* PdCoIn4 (P4/mmm): HSE12s unit-cell volume 123.0 Å³, number of atoms in the cell 6, volume per atom 20.49 Å³